DFT-r2SCAN predicts that LaSi₅ [C2/m] has a formation energy of -0.17 eV/atom.
DFT-HSE06 predicts that LaSrAsS [R3m] has a calculated band gap of 1.26 eV.
r2SCAN+rVV10 gives C₆H₁₆In₂N₂Se₅ [C2/c] a field gradient Vzz (N) of 1.31 ×10²¹ V/m², a field gradient's asymmetry (N) of 0.26, a quadrupole coupling size (N) of 0.647 MHz, a highest NQR line (N) of 0.528 MHz, a field gradient Vzz (In) of -4.17 ×10²¹ V/m² and a field gradient's asymmetry (In) of 0.46.
DFT-r2SCAN predicts that AuPd₉Fe₂ [P4/mmm] has a sizes of spin moments (with spin-orbit coupling, Fe) of 3.55 μB and a net spin moment (with spin-orbit coupling) of 9.47 μB per formula unit.
r2SCAN with HSE06 band edges predicts that Al_{Si} in Ca₅Si₂N₆ [C2/m] (atomic position 4i: 0.33, 0, 0.43) (remark: further charges may be stable) has a zero phonon line (electron capture at charge 0) of 3.17 eV, a relaxation energy (electron capture at charge 0) of 0.55 eV, a mean phonon energy (electron capture at charge 0) of 60 meV, a lower bound on the Huang Rhys factor (electron capture at charge 0) of 9.1, a classical barrier to nonradiative capture (electron capture at charge 0) of 3.13 eV and an emission peak if radiative (electron capture at charge 0) of 2.62 eV.
DFT-r2SCAN predicts that AgPt₃Pd₂ [P4/mmm] has a mean interband ε2 from 800 to 2500 nm of 57.
DFT-r2SCAN predicts that InNbTi₂(110) surface [Fm3̄m] (9.2 Å thick film) has a surface energy of 1.86 J/m2.
DFT-r2SCAN gives AgPd₂La₂ [P4/mbm] a superconducting gap of 0.21 meV, a gap spread of 100 %, a London penetration depth of 72 nm, a coherence length of 240 nm, a Sommerfeld coefficient with phonon enhancement of 14 mJ/(K² mol of formula units) and a states of both spins at Fermi level of 0.77 per eV per atom.